DFT results

## TaNi2Te2Se (space group P21/m)
r²SCAN+rVV10 results
elastic constant (C44): 35.5 GPa
elastic constant (C55): 19.2 GPa
elastic constant (C66): 14.4 GPa
elastic constant (C15): 2.6 GPa
elastic constant (C25): 8.5 GPa
elastic constant (C35): 29.6 GPa

## UYSr2S6 (space group P2_1/c, No. 14)
r²SCAN+rVV10 results
electron density of states mass: 5.0 m_e
effective density of conduction states at 300 K: 2.8e+20 per cm³
distance to the next conduction band of its spin: 0.00 eV
hole density of states mass: 28 m_e
effective density of valence states at 300 K: 3.7e+21 per cm³
distance to the next valence band of its spin: 0.00 eV

## V2ScO6 (space group Cm, No. 8)
r²SCAN+U results
density: 3.35 g/cm³
energy above competing phases: 56 meV/atom

## cubic HfW2(110)/monoclinic Pt5Se4(001) interface
r²SCAN+rVV10 results
work of separation: 3.45 J/m²
shortest distance across: 2.48 Å
contact potential: -1.63 eV

## Sn6SiO8 (space group P6_3mc, No. 186), V_Si^0 center, Si-rich
r2SCAN meta-GGA results
remark: Another defect let the crystal relax to a form that is 5 meV per atom lower, so the crystal is unstable at 0 K
unrelaxed formation energy: 14.87 eV
change of net moment: 4 μB

## Ga5Co6Ti (space group Cmmm, No. 65)
r2SCAN meta-GGA results
density: 8.74 g/cm³
energy above competing phases: 5 meV/atom
cohesive energy: 4.23 eV/atom
states at Fermi level: 0.28 per eV per atom

## In2Ba (space group P6_3/mmc, No. 194)
DFT (PBEsol) results
elastic constant C44: 36.80 GPa
Poisson's ratio (Hill average): 0.201
longitudinal speed of sound in a polycrystal: 3.319 km/s
transverse speed of sound in a polycrystal: 2.030 km/s
elastic Debye temperature: 211.3 K

## CsPbScF6 (space group P312)
r2SCAN meta-GGA results
electrons per atom (filled shells, Sc 3d): 1.0
band centre from the valence band top (filled shells, Sc 3d): -2.95 eV
electrons per atom (filled shells, F 2p): 5.6
band centre from the valence band top (filled shells, F 2p): -2.31 eV

## C12H7NO3 (space group P-1), at 1 GPa
HSE06+D3 results
calculated smallest direct gap: 2.948 eV

## AlZnPtPd (space group F-43m, No. 216)
r2SCAN meta-GGA results
mean Bader basin volume (Pd): 17.9 Å³
mean Bader basin volume (Pt): 22.5 Å³
mean Bader basin volume (Zn): 10.4 Å³
mean Bader basin volume (Al): 5.7 Å³

## BaCm(CO3)2F (space group R-3m, No. 166)
r2SCAN meta-GGA results
largest spin moment within a sphere: 6.40 μB

## GaSrBaGeN (space group P2_1/m, No. 11), hole transport
r²SCAN + SOC results
remark: The undoped crystal's own electrons and holes change the coefficient by 10 μV/K or more up to 10¹⁹ per cm³ at 300 K, up to 10²⁰ at 600 K and up to 10²⁰ at 900 K, and the second set's often at heavier doping and lower temperature too. Those values hang on the gap, and on giving electrons and holes the same relaxation time. r2SCAN usually makes a gap too narrow. HSE06 gives these bands a gap of 0.37 eV
highest power factor over relaxation time (300 K): 13 ×10¹⁰ W/(m K² s)
highest power factor over relaxation time (600 K): 26 ×10¹⁰ W/(m K² s)
highest power factor over relaxation time (900 K): 33 ×10¹⁰ W/(m K² s)

## CuRh2Mo (space group I4/mmm, No. 139)
r2SCAN meta-GGA results
absorption of a small sphere in water (400 to 700 nm): 6.4 μm²/μm³
absorption of a small sphere in water (700 to 1350 nm): 3.1 μm²/μm³

## Cu2ZrY (space group P4/mmm, No. 123)
r2SCAN meta-GGA results
mean Bader charge (Y): 1.50 e
mean Bader charge (Zr): 1.33 e
mean Bader charge (Cu): -1.41 e

## Zr3BeP2 (space group Pnma), (100) surface
r²SCAN+rVV10 results
work function: 4.1 eV

## SrH2Cl2 (space group C2/m, No. 12)
HSE06 hybrid DFT results
calculated least direct gap: 7.39 eV
calculated band gap with spin-orbit coupling: 7.38 eV

## CaN2Cl2 (space group C2/m, No. 12)
r²SCAN+rVV10 results
quadrupole coupling size (N): 5.66 MHz
highest NQR line (N): 4.25 MHz
field gradient Vzz (Cl): -1.80 ×10²¹ V/m²
field gradient's asymmetry (Cl): 0.03
quadrupole coupling size (Cl): 3.56 MHz
highest NQR line (Cl): 1.78 MHz

## Sr3P (space group Pnma, No. 62)
r²SCAN+rVV10 results
site moments (P): 0.07 μB

## RhLa2 (space group R-3m, No. 166), -1.6% biaxial strain in the (0001) plane
r2SCAN meta-GGA results
density of states within about 0.2 eV of the Fermi level: 1.014 states/eV per atom
mean Fermi velocity: 3.584 10⁵ m/s
energy relative to the unstrained cell: 2.169 meV/atom
mean in-plane stress, positive in tension: -0.835 GPa

## C15 Laves phase Rh2Ba
r2SCAN meta-GGA results
remark: without LO-TO splitting
highest zone-center phonon frequency: 181 cm⁻¹

## CoCN2 (space group P6_3/mmc, No. 194)
HSE06 hybrid DFT results
volume: 9 Å³ per atom

## Ca2MgZnBi4 (space group I-4m2)
r²SCAN+rVV10 results
electrons per atom (filled shells, Zn 3d): 10
band centre from the Fermi level (filled shells, Zn 3d): -7.78 eV
electrons per atom (filled shells, Bi 6s): 1.9
band centre from the Fermi level (filled shells, Bi 6s): -11.00 eV
electrons per atom (filled shells, Bi 6p): 4.2
band centre from the Fermi level (filled shells, Bi 6p): -2.53 eV

## Pd2O3 (space group P2/m, No. 10), no spin
r2SCAN meta-GGA results
volume: 11 Å³ per atom

## Au3Mn2 (space group I4/mmm, No. 139)
r2SCAN meta-GGA results
remark: metallic, and in good metals electrons carry most of the heat
bulk over shear modulus: 3.64
longitudinal sound speed: 3.52 km/s
transverse sound speed: 1.58 km/s
mean sound speed: 1.78 km/s
Debye temperature: 208 K
minimum lattice thermal conductivity: 0.57 W/(m K)